{"formula": "MnNb15O11", "sg": "No. 123", "xc": "r2SCAN meta-GGA", "conventional cell volume (Z = 1) [Å³]": 366.9, "volume per atom [Å³]": 13.59}
{"formula": "Co2Al6B4O17", "sg": "No. 8", "xc": "PBE+U", "conventional cell volume (Z = 2) [Å³]": 659.5}